DFT results

We ran optPBE-vdW on orthorhombic FeVTa6 [Pmmm] and found that its total magnetic moment per formula unit is 0.14 μB.
We ran r2SCAN meta-GGA on orthorhombic PtPdMn2 [Pmmm] and found that its total magnetic moment per formula unit is 0.00 μB.